First-principles data

We ran r2SCAN+rVV10 on AuBr₈Te (No. 2) and found that its average electron effective mass is 1.60 m_e.
We ran DFT (r2SCAN) on Hg2IrF8 (C2/m) and found that its average electron effective mass is 27.00 m_e.
We ran r2SCAN+rVV10 on C₆H₁₅Cl₃N₃Sc (No. 11) and found that its average electron effective mass is 19.00 m_e.
We ran DFT (r2SCAN) on O₅PdPr₂Ra (No. 127) and found that its average electron effective mass is 3.30 m_e.
When YSc2GaN4 (Pmmm) is calculated with DFT (PBEsol) (remark: doubtful), the average electron effective mass is 0.22 m_e.
When wolframite-type O₄ScTa ([010] axis strained uniaxially by -2.4%) is calculated with DFT (PBEsol) (remark: doubtful), the average electron effective mass is 2.28 m_e.
We ran vdW-DF3-opt1 on BaCaO₄Pd (No. 10) and found that its average electron effective mass is 1.64 m_e.
When B₃Cl₆N₃ (No. 146) is calculated with r2SCAN+rVV10, the average electron effective mass is 0.93 m_e.
When RbOH (Cmc21) is calculated with DFT (r2SCAN), the average electron effective mass is 0.42 m_e.
We ran DFT (LDA) on Rb2CsNbO4 (Ama2) and found that its average electron effective mass is 0.54 m_e.
When Br₆CsMoNa (No. 149) is calculated with r2SCAN+U+rVV10, the average electron effective mass is 2.70 m_e.
We ran DFT (r2SCAN) on F₆Sn₂Zn (No. 14) and found that its average electron effective mass is 1.30 m_e.
When CaCoH₆Na (No. 216) is calculated with DFT (r2SCAN), the average electron effective mass is 0.71 m_e.
We ran TM on AsLiMgO₄ (No. 82) and found that its average electron effective mass is 0.48 m_e.
We ran AM05 on Ga₂O₄ScSe₂Y (No. 107) and found that its average electron effective mass is 0.23 m_e.
We ran MGGAC on C4Se6 (P21/c) (remark: doubtful) and found that its average electron effective mass is 1.57 m_e.